Simulation summary

| crystal | symmetry | theory | remark | result |
|---|---|---|---|---|
| Sr2SnS3Se | Ama2 | r²SCAN | - | unit-cell volume (28 atoms) 794.9 Å³ |
| CuGeSiP₃ | Cc | r²SCAN+rVV10 | - | cell volume V 439.4 Å³; number of atoms in the cell 24 |
| delafossite AgInO2 | R-3m | PET-MAD-S 1.6 (machine-learned potential) | - | cell volume (hexagonal axes, Z = 3) 176.9 Å³ |
| rock-salt cesium chloride | - | PET-OMat-S (machine-learned potential) | - | unit cell volume 355.1 Å³; number of formula units Z 4 |
| Ca₂PI | R3̄m | LDA | - | cell volume V (hexagonal axes) 328.4 Å³; number of atoms in the cell 12; volume per atom 27.36 Å³ |
| B2 RuGa | - | r²SCAN | - | volume of the conventional unit cell (Z = 1) 26.96 Å³ |
| LiFeTi₂O₆ | R3 | Hartree-Fock | not the ground state | volume of the conventional unit cell (hexagonal axes, Z = 3) 305.4 Å³; volume per atom 10.18 Å³ |
| MnSn₂F₆ | P4₂/m | r²SCAN+U | - | unit-cell volume 408.4 Å³; number of formula units Z 2 |
| InAlTe3 | R-3 | PET-MAD-S 1.6 (machine-learned potential) | - | volume of the unit cell (hexagonal axes, Z = 6) 890.2 Å³ |
| Ta₅Fe₄P₄ | I4/m | r²SCAN | - | cell volume V (26 atoms) 348.7 Å³ |
| Pb₆La₂HfSn₂Te₁₃ | P1̄ | r²SCAN+rVV10 | - | conventional cell volume 855.1 Å³; number of atoms in the cell 24 |
| AuAgGa₂ | Fm3̄m | MACE-MPA-0 (machine-learned potential) | - | volume of the conventional unit cell (16 atoms) 290.7 Å³ |
| 2H-BaNiO3 | P63/mmc | r²SCAN+U | - | cell volume V 132.1 Å³; number of formula units Z 2 |
| Ni₃Ge₄ | R3̄m | SevenNet-l3i5 (machine-learned potential) | - | cell volume (hexagonal axes, 21 atoms) 306.6 Å³ |
| Al₅GaN₅As | P1 | PET-OMAD-S+D3(BJ) (machine-learned potential) | - | volume of the unit cell (Z = 1) 143.7 Å³ |
| ErHfZnSi2 | P4/mbm | r²SCAN | - | cell volume 357.8 Å³; number of formula units Z 4 |
| LaFe4Sb12 | Im-3 | PBE0 | - | conventional cell volume 788.1 Å³; number of atoms in the cell 34 |
| C₈H₂₆Al₂N₄ | P1̄ | HSE06+D3 | - | unit cell volume 330.9 Å³; number of atoms in the cell 40 |
| InAl₃AsP₃ | Cm | r²SCAN | - | cell volume 356.3 Å³; number of formula units Z 2 |
| Rb2CuBr6 | C2/c | r²SCAN+rVV10 | - | unit cell volume 1275 Å³; number of atoms in the cell 36 |
| rock-salt lithium hydride | - | PBEsol | - | conventional cell volume (8 atoms) 62.79 Å³ |
| CsSrTmBr₆ | P312 | r²SCAN+rVV10 | - | cell volume V (Z = 1) 371.6 Å³ |
| SrPbTi₂O₆ | Amm2 | HSEsol | - | conventional cell volume (Z = 2) 238.0 Å³; volume per atom 11.90 Å³ |
| LaMnCuGe₂ | I4̄m2 | PBE | - | volume of the unit cell 189.4 Å³; number of formula units Z 2 |
| tantalum tetratelluride (TaTe₄) | P4/mcc | PBEsol | - | cell volume 287.5 Å³; number of atoms in the cell 10; volume per atom 28.75 Å³ |
| CuFeVSe₄ | Imma | r²SCAN+rVV10 | - | conventional cell volume (28 atoms) 542.4 Å³ |
| thallium vanadium sulfide (Tl₃VS₄) | I4̄3m | r²SCAN+D4 | - | conventional cell volume 428.8 Å³; number of atoms in the cell 16 |
| NiZn2Al | P63/mmc | r²SCAN | - | volume of the conventional unit cell 108.8 Å³; number of formula units Z 2 |
| BaMg₂Sb₂ | Pnma | r²SCAN | - | unit cell volume (Z = 4) 636.0 Å³ |
| LaRh3Sb2 | Pnma | r²SCAN | - | unit cell volume (24 atoms) 491.0 Å³; volume per atom 20.46 Å³ |
| MnPt₂Se₆ | C2/m | r²SCAN+rVV10 | - | unit cell volume (Z = 2) 403.7 Å³ |
| ZnRu₂O₄ | P4₁2₁2 | r²SCAN | - | cell volume 307.2 Å³; number of formula units Z 4 |